matlockite-type bismuthyl chloride / DFT (PBE) / conventional cell volume: 122.6 Å³ / number of formula units Z: 2
rhombohedral Si7Ge2Sn5 (R3m, rhombohedral) / GFN1-xTB (tight binding) / unit cell volume (hexagonal axes): 1089 Å³ / number of atoms in the cell: 42 / volume per atom: 25.94 Å³